| Compound | Space group | Theory | Calculated direct gap E_g^dir [eV] | Calculated band gap with SOC [eV] |
|---|---|---|---|---|
| C2H14N6O6P2Zn | Fdd2, #43 | HSE06 | 6.70 | 6.70 |